According to r2SCAN+U, InCoSr₂O₅ (No. 36) has a total magnetic moment per formula unit of 0.00 μ_B.
At the DFT (r2SCAN) level, TcMgSr₂O₆ (No. 225) shows a total magnetic moment of 1.0 μB/formula unit.
According to DFT (r2SCAN), Eu5Mn2O12 (C2/m) has a total spin moment of 35.00 μB per formula unit.
At the DFT (r2SCAN) level, IrHfSe₄ (No. 10) shows a magnetic moment per formula unit of 0.00 μB.